## Na₄Y₃NpSe₈ (space group R3̄m)
r²SCAN+rVV10 results
magnitude of the spin contribution to the neptunium magnetic moment in the presence of SOC: 3.54 Bohr magnetons

## V₆AlZn (space group Amm2)
PET-OMat-S (machine-learned potential) results
minimum optical phonon frequency ω_min at the Γ point (imaginary modes negative): 81.35 cm^-1